DFT results

Q: What does r²SCAN+rVV10, against HSE06's band edges give for a H interstitial defect in ordered Sn0.75Ge0.25Te [#160]?
A: The trap depth of the deepest defect level, relative to the nearest band edge is 0.14 eV, the donor ionisation energy (EC − ED) is 0.19 eV, the acceptor level above the VBM is 0.14 eV and the H⁺ interstitial formation energy at the valence band edge is 1.36 eV.